1. La2 Sn2 Te1 [I4/mmm, #139]: r2SCAN meta-GGA incompressibility 55 GPa
2. Ni9SiSb2 [P4/mmm], 121Sb Mössbauer spectrum: r2SCAN meta-GGA Sb isomer shift relative to InSb 2.94 mm/s, electric quadrupole interaction parameter eQV_zz for antimony -1.19 mm/s, Sb-site V_zz 2.71 ×10²¹ V/m², EFG asymmetry (Sb) 0.00
3. LiCaSb [Pnma], holes: HSE06+SOC Seebeck coefficient S at T = 900 K and doping concentration 1e+18 cm⁻³ 510 μV K⁻¹, Seebeck coefficient S at T = 900 K and doping concentration 1e+19 cm⁻³ 325 μV K⁻¹, Seebeck coefficient S at T = 900 K and doping concentration 1e+20 cm⁻³ 161 μV K⁻¹
4. Ni3 Rh1 Si4(110) slab [P21/m, #11], non-spin-polarized: r2SCAN meta-GGA surface energy σ 1.91 J/m^2
5. AcTeBr [Pnma]: HSE06 hybrid DFT calculated minimum direct band gap 1.73 eV, calculated band gap in the presence of spin-orbit coupling 1.46 eV, calculated smallest same-k valence-to-conduction gap with SOC 1.46 eV
6. Cs2 La2 O10 Ti3 [Fmm2, #42]: r2SCAN meta-GGA formation energy relative to the convex hull 3 meV per atom, cohesion energy 6.32 eV per atom, density ρ 5.67 g/cc
7. C12H6N2O4Pb [Pmn21, #31]: r2SCAN+rVV10 occupation n_6s per Pb atom 1.9, centroid of the occupied Pb 6s PDOS (E_VBM = 0) -5.33 eV, occupation n_6p per Pb atom 0.9, centroid of the occupied Pb 6p PDOS (E_VBM = 0) -3.20 eV, occupation n_2p per C atom 2.5, centroid of the occupied C 2p PDOS (E_VBM = 0) -5.23 eV
8. Br3 Cl1 V1 [Pmn21, #31], under 1.5 GPa: rev-vdW-DF2 magnetic moment per atom 0.20 μ_B/atom